Calculated properties

1. Zr2MoGe6 [C222]: r²SCAN L* 80, colour parameter a* -1, yellowness (b*) 0.00, CIELAB chroma C* 1
2. Sr$_{2}$Ni$_{4}$BiSb$_{3}$ [P-4m2]: r²SCAN L* 67, colour parameter a* 8, yellowness (b*) 7, CIELAB chroma C* 11
3. Zr$_{8}$Co$_{2}$Pd [C2/m]: r²SCAN L* 78, colour parameter a* 1, yellowness (b*) 1, CIELAB chroma C* 1
4. SrMg3Ir [P4/nmm]: r²SCAN L* 72, colour parameter a* -1, yellowness (b*) -3, CIELAB chroma C* 3
5. ThCr2Si2-type SrCo$_{2}$P$_{2}$ [I4/mmm]: r²SCAN L* 70, colour parameter a* -2, yellowness (b*) 7, CIELAB chroma C* 7
6. BaAu$_{4}$Si$_{2}$ [Cmmm]: r²SCAN L* 77, colour parameter a* -1, yellowness (b*) -3, CIELAB chroma C* 4
7. Y3Pd2Au [Cmmm]: r²SCAN L* 74, colour parameter a* 3, yellowness (b*) 18, CIELAB chroma C* 19
8. Ta4Nb5In [P4/mmm]: r²SCAN L* 79, colour parameter a* 2, yellowness (b*) 6, CIELAB chroma C* 6
9. TmPt2B [P6222]: r²SCAN L* 76, colour parameter a* -4, yellowness (b*) 6, CIELAB chroma C* 7
10. TiTaN [P4/mmm]: r²SCAN L* 76, colour parameter a* 2, yellowness (b*) -4, CIELAB chroma C* 4
11. Mg$_{6}$RhIn$_{2}$ [P-62m]: r²SCAN L* 87, colour parameter a* 2, yellowness (b*) 1, CIELAB chroma C* 2
12. LaCu$_{2}$SnN [Cmcm]: r²SCAN L* 73, colour parameter a* -1, yellowness (b*) 2, CIELAB chroma C* 2
13. CaMg3Pt [P21/m]: r²SCAN L* 88, colour parameter a* 1, yellowness (b*) 5, CIELAB chroma C* 5
14. Rh$_{2}$IrZn$_{5}$ [I4/mmm]: r²SCAN L* 81, colour parameter a* -3, yellowness (b*) 3, CIELAB chroma C* 4
15. BaFeAl$_{3}$ [Pm-3m]: r²SCAN L* 77, colour parameter a* -5, yellowness (b*) 5, CIELAB chroma C* 7
16. Ag$_{4}$Zn$_{3}$Al [I4/mmm]: r²SCAN L* 87, colour parameter a* 1, yellowness (b*) 2, CIELAB chroma C* 3
17. MgZr$_{4}$SnC$_{2}$ [P-6m2]: r²SCAN L* 73, colour parameter a* 1, yellowness (b*) 5, CIELAB chroma C* 5
18. RbScAu$_{2}$Sb$_{2}$ [P-3m1]: r²SCAN+rVV10 L* 74, colour parameter a* -2, yellowness (b*) 13, CIELAB chroma C* 14
19. NdTl3 [Pm-3m]: r²SCAN L* 87, colour parameter a* -3, yellowness (b*) 8, CIELAB chroma C* 8
20. Hf$_{2}$Pd$_{3}$Zn$_{2}$ [C2/m]: r²SCAN L* 75, colour parameter a* 3, yellowness (b*) 11, CIELAB chroma C* 11
21. HfRu$_{4}$Zn$_{2}$Ge [P4/mmm]: r²SCAN L* 71, colour parameter a* 3, yellowness (b*) -4, CIELAB chroma C* 5
22. SrY$_{3}$Ag$_{4}$ [P4/mmm]: r²SCAN L* 68, colour parameter a* 3, yellowness (b*) 1, CIELAB chroma C* 3
23. Pd3AuSb8 [R-3]: r²SCAN L* 83, colour parameter a* 0.00, yellowness (b*) -2, CIELAB chroma C* 2
24. Ti$_{2}$RuAl [P4/mmm]: r²SCAN L* 79, colour parameter a* 0.00, yellowness (b*) 1, CIELAB chroma C* 1